Calculated properties

GGA-PBE run on tetragonal Li4AsH (I41/a) finished: lowest optical phonon frequency at Γ (imaginary shown as negative) = 83.70 cm-1, direction-averaged optical dielectric constant = 7.220, mean long-wavelength refractive index = 2.687
Boltzmann equation in PET-OMat, on a structure that the potential relaxed and DFT didn't run on tetragonal LaHoO2Te (I4mm), temperature: 300 finished: relative weight of the Wigner coherence term in κ_lat at 300 K (BTE with an ML interatomic potential) = 2 %, proportion of heat-carrying phonon scattering due to 4-phonon interactions at 300 K (Peierls-Boltzmann equation, machine-learning force field) = 6 %, κ-weighted median phonon MFP (MLIP, BTE, 300 K) = 20.0 nm
rev-vdW-DF2 run on B1 barium selenide, under uniaxial strain of -3% in the [111] direction, other dimensions fixed finished: E_strain = 6.224 meV/atom, uniaxial stress (tension positive) = -1.803 GPa
r²SCAN run on monoclinic HfZr2TiSi4 (Pm) finished: unit cell dimension a = 5.223 Å, lattice constant b = 3.747 Å, c-axis length = 6.866 Å